r²SCAN gives tetragonal Ta<sub>4</sub>Nb<sub>3</sub>Ru [P4/mmm, no. 123] a cell volume per atom of 17.4 A^3/atom.
r2SCAN+rVV10 gives orthorhombic La<sub>3</sub>BiSb<sub>2</sub> [Immm, no. 71] a D(E<sub>F</sub>) of 0.076 per eV per atom.
r²SCAN predicts that a substitutional Pb impurity at the Ta site (Pb<sub>Ta</sub>) (next to 6 C) in trigonal TaNbCN [P3m1, no. 156] (1 out of 12) has a density of states N(E) averaged over approximately E<sub>F</sub> ± 0.4 eV of 0.353 states/eV per atom.
r2SCAN+rVV10 gives amorphous Se<sub>49</sub>As<sub>38</sub>Ge<sub>13</sub> (remark: a learned potential made the glass) a harmonic phonon specific heat at 100 K of 0.220 J g⁻¹ K⁻¹, a harmonic phonon specific heat at 150 K of 0.266 J g⁻¹ K⁻¹, a harmonic phonon specific heat at 200 K of 0.289 J g⁻¹ K⁻¹, a harmonic phonon specific heat at 250 K of 0.301 J g⁻¹ K⁻¹, a harmonic phonon specific heat at 300 K of 0.308 J g⁻¹ K⁻¹ and a harmonic phonon specific heat at 400 K of 0.315 J g⁻¹ K⁻¹.